Simulation summary

* Li5CuO4 (C2/m): HSE shortest bond length from O to its first coordination sphere 1.840 Å, maximum first-shell bond length around oxygen 1.971 Å